DFT results

[DFT (r2SCAN)] Gd₂CrNiSi₄(1 0 2) surface (Pmmn): surface energy γ = 1.59 J/m2
[r²SCAN shifted to the HSE06 gap] AgAs₂O₆ (C2/m): computed absorption threshold measured from the band-gap energy = 0.45 eV, direct absorption edge (α = 10 μm⁻¹) = 2.20 eV, ideal solar conversion efficiency of a 0.5 micron thick PV cell without phonon-assisted absorption = 16.9 %
[DFT (r2SCAN)] Co₃Fe₂Ni₂ (Imm2), 15 GPa: DOS near E_F (about ±0.2 eV) = 0.873 states/eV per atom, spin polarisation near the Fermi level = -71.03 %, maximum local spin moment = 2.696 Bohr magnetons
[RPA+ on HSE06's orbitals] AlAs, C diffusing interstitially, zinc-blende, charge state -2: three-dimensional diffusion barrier = 0.99 eV